Computed values

crystal	symmetry	method	unit-cell volume [Å³]	number of formula units Z
VAlFe$_{2}$	#65	MACE-MPA-0 (machine-learned potential)	93.90	2